{"compound": "gallium tin selenide Ga4SnSe7", "space_group": "Pc", "method": "HSE06", "energy of formation [eV per atom]": -0.7}
{"compound": "La3Ni intermetallic", "space_group": "Pnma", "method": "vdW-DF3-opt2", "energy of formation [eV per atom]": -0.2, "experiment": "formation enthalpy -52.1 kJ/mol"}
{"compound": "lanthanum magnesium rhodium silicide LaMgRh2Si2", "space_group": "P-3m1", "method": "r2SCAN", "interband ε2 (0.5 eV)": 24, "interband ε2 (0.75 eV)": 31, "interband ε2 (1 eV)": 19, "interband ε2 (1.25 eV)": 9.6, "interband ε2 (1.5 eV)": 11, "interband ε2 (2 eV)": 15}
{"compound": "tetragonal PtS", "system": "-1.5% isotropic strain within the (100) plane", "method": "PET-MAD-S 1.6 (machine-learned potential)", "energy relative to the unstrained cell [meV/atom]": 7.275, "mean in-plane stress, positive in tension [GPa]": -4.362}
{"compound": "non-crystalline hafnium aluminum oxynitride (Al/(Hf+Al) = 0.41, N/(N+O) = 0.42)", "method": "r²SCAN+rVV10", "remark": "a learned potential made the glass", "harmonic heat capacity (500 K) [J/(g K)]": 0.388, "harmonic heat capacity (600 K) [J/(g K)]": 0.404}
{"compound": "AgRb2Fr3SbP", "space_group": "R3m", "method": "PBEsol", "volume [Å³ per atom]": 40}
{"compound": "(C6H8N2)(C6I2F4)", "space_group": "P-1", "method": "r²SCAN+rVV10", "electrons per atom (filled shells, I 5p)": 4.8, "band centre from the valence band top (filled shells, I 5p) [eV]": -1.51, "electrons per atom (filled shells, F 2p)": 5.2, "band centre from the valence band top (filled shells, F 2p) [eV]": -6.12}
{"compound": "Na5Ge2", "space_group": "R-3m", "method": "SevenNet-0 (machine-learned potential)", "energy of formation [eV per atom]": -0.1}
{"compound": "Ba2In2O5", "space_group": "P4/mmm", "method": "HSE06 + spin-orbit coupling", "undoped conductivity over relaxation time (a, 900 K) [×10¹⁸ per Ω m s]": 0.0012, "undoped conductivity over relaxation time (c, 900 K) [×10¹⁸ per Ω m s]": 0.00049}
{"compound": "TaWMo4 intermetallic", "space_group": "Cmmm", "method": "MS-PBEl", "density of states within about 0.2 eV of the Fermi level [states/eV per atom]": 0.471}
{"compound": "calcium copper oxide Ca2CuO3", "space_group": "Immm", "method": "r2SCAN", "bulk modulus [GPa]": 125}
{"compound": "Sc2MgSiSe6", "space_group": "R-3", "method": "LDA", "calculated smallest direct gap [eV]": 0.611}
{"compound": "InxAl1−xAs (x = 0.4375)/InxGa1−xAs (x = 0.0625) heterojunction, (001) orientation, at the in-plane lattice constant of GaAs", "method": "HSE06 + spin-orbit coupling", "electron barrier from the first layer into the second [eV]": -0.277, "hole barrier from the first layer into the second [eV]": -0.200, "calculated first layer's gap [eV]": 1.669, "calculated second layer's gap [eV]": 1.191}
{"compound": "cesium protactinium uranium oxide Cs3PaU2O9", "space_group": "P-3m1", "method": "r2SCAN", "largest spin moment within a sphere [μB]": 0.94}
{"compound": "Co2InS2", "space_group": "I4/mmm", "method": "LDA", "net moment [μB per atom]": 0.3}
{"compound": "Al3Ga4Zn3Ge3N13", "space_group": "C222_1", "system": "carbon at the nitrogen position (C_N)", "method": "r²SCAN, against HSE06's band edges", "defect's donor level, below the conduction-band bottom [eV]": 3.09, "defect's deepest level, from the nearer band edge [eV]": 1.55, "dopant acceptor level above the valence-band top [eV]": 1.55}
{"compound": "thortveitite-type Sc2Ge2O7", "system": "P = 3 GPa", "method": "BEEF-vdW", "onset of strong absorption (10 per μm) [eV]": 4.813, "reflectance at 589 nm [%]": 11.21, "refractive index at 589 nm": 2.007, "extinction coefficient at 589 nm": 0.000, "refractive index at 193 nm": 2.269, "extinction coefficient at 193 nm": 1.024, "experiment": "Sc2Ge2O7 (C2/m) at ambient pressure: refractive index 1.847"}
{"compound": "non-crystalline Si-N-H (11 at.% N and 10 at.% H, balance Si, 2.283 g/cc)", "method": "r²SCAN+rVV10", "remark": "a learned potential made the glass; this method failed its lab check; its conductivities tend to be low", "Allen-Feldman thermal conductivity (600 K) [W/(m K)]": 0.764}
{"compound": "tantalum oxide Ta2O5", "space_group": "Cmmm", "system": "rhenium at the tantalum position (Re_Ta), on 1 of 8 sublattice sites", "method": "PBEsol", "remark": "doubtful: the moment doesn't fit the electron count, so bands are partly filled on this k-mesh", "net spin moment of the cell [μB]": 1.33, "largest spin moment on one atom [μB]": 0.599}
{"compound": "strontium copper oxide SrCu3O4", "space_group": "Cmmm", "method": "r2SCAN", "highest mode slope [cm-1/GPa]": 4.1, "highest mode Gruneisen parameter": 0.48, "least Gruneisen parameter of modes from 50 cm-1": -0.4, "bulk modulus [GPa]": 70}
{"compound": "yttrium nitride Y5N", "space_group": "R-3m", "system": "(11-20) slab, t_film = 3.5 Å", "method": "HSEsol", "calculated band gap [eV]": 0.0}
{"compound": "BaPdZnAl intermetallic", "space_group": "R3m", "method": "r2SCAN", "unscreened plasma energy of free electrons [eV]": 4.93, "least unscreened plasma energy over polarisations [eV]": 2.12, "lowest plasmon [eV]": 2.92, "width of clear window above plasmon [eV]": 0.00, "plasmonic quality −ε1/ε2 at 633 nm": 0.68, "sunlight absorbed by an opaque piece [%]": 40}
{"compound": "lanthanum rhodium antimonide La2Rh2Sb", "space_group": "P4/mbm", "method": "r2SCAN", "mean interband ε2 from 800 to 2500 nm": 31}
{"compound": "C6H8CoO4", "space_group": "P2/c", "method": "r²SCAN+rVV10", "field gradient Vzz (Co) [×10²¹ V/m²]": 3.75, "field gradient's asymmetry (Co)": 0.48, "quadrupole coupling size (Co) [MHz]": 38.1, "highest NQR line (Co) [MHz]": 7.97}